- Bi2Ti2SrO (P4/mmm, tetragonal): GGA-PBEsol modulus of rigidity (G) 15 GPa, E 43 GPa
- In3SrBa2 (Cmmm, orthorhombic): r²SCAN modulus of rigidity (G) 14.9 GPa, E 37.7 GPa, Poisson's ratio σ 0.26, crystal density 5.29 g cm⁻³, K 26.6 GPa
- Sn2Ru3Ta2 (R3m, rhombohedral): r²SCAN modulus of rigidity (G) 101 GPa, E 262 GPa, Poisson's ratio σ 0.30, crystal density 12.3 g cm⁻³, K 215 GPa, universal anisotropic index 0.01
- TaNS (R-3m, rhombohedral): r2SCAN+rVV10 modulus of rigidity (G) 33.2 GPa, E 85.5 GPa, Poisson's ratio σ 0.29, crystal density 8.11 g cm⁻³, K 48.7 GPa, universal anisotropic index 7.0
- ScGaGe (Cmmm): r²SCAN modulus of rigidity (G) 43.3 GPa, E 111 GPa, Poisson's ratio σ 0.28, crystal density 5.81 g cm⁻³, K 83.7 GPa, universal anisotropic index 0.55
- AlGaPd2Ba (P4/nmm, tetragonal): r²SCAN modulus of rigidity (G) 14.1 GPa, E 39.1 GPa, Poisson's ratio σ 0.39, crystal density 6.91 g cm⁻³, K 51.2 GPa, universal anisotropic index 6.2
- Ca3Co5Al2Si5 (I4mm): r²SCAN modulus of rigidity (G) 78 GPa, E 190 GPa
- CoCrV6 (Cmmm, orthorhombic): r²SCAN modulus of rigidity (G) 55.8 GPa, E 153 GPa, Poisson's ratio σ 0.37, crystal density 6.95 g cm⁻³, K 199 GPa
- Cr2Zr (I4_1/amd, tetragonal): r²SCAN modulus of rigidity (G) 49.4 GPa, E 123 GPa, Poisson's ratio σ 0.25, crystal density 6.47 g cm⁻³, K 82.3 GPa, universal anisotropic index 0.28 [lab value: Cr2Zr (phase not stated): density = 6.8 g/cm³; Cr2Zr (C15, Fd-3m): bulk modulus = 162 GPa]
- CoNb2Si2 (C2/m, monoclinic): r²SCAN modulus of rigidity (G) 122 GPa, E 307 GPa, Poisson's ratio σ 0.26, crystal density 7.06 g cm⁻³, K 210 GPa, universal anisotropic index 0.24
- indium monoxide (InO) (Pbca, orthorhombic): r²SCAN modulus of rigidity (G) 23 GPa, E 57 GPa
- LiCu3Si (R3m): r²SCAN modulus of rigidity (G) 47 GPa, E 124 GPa